First-principles data

Compound  Symmetry  Method  Result
rhombohedral SrZnOTe  R3m  r2SCAN  cell volume V (hexagonal axes) 281.4 Å³; number of atoms in the cell 12; volume per atom 23.45 Å³
B1 RbH  -  HSE06  cell volume V (Z = 4) 218.2 Å³
trigonal ordered Zr<sub>1.5</sub>Ti<sub>0.5</sub>CGa  P3m1  SOGGA11  cell volume V 133.2 Å³; number of atoms in the cell 8
CuCdAs  P63mc  r2SCAN  cell volume V 124.7 Å³; number of atoms in the cell 6
CsCl-type CdLa  Pm-3m  r2SCAN  cell volume V (2 atoms) 60.79 Å³
tetragonal CoGaSn  I4/mmm  r2SCAN  cell volume V (Z = 4) 192.4 Å³
CsBaAlF6  F-43m  HSE06  cell volume V 603.7 Å³; number of formula units Z 4
cubic Rb<sub>2</sub>NbBr<sub>6</sub>  Fm-3m  PBEsol  cell volume V 1137 Å³; number of atoms in the cell 36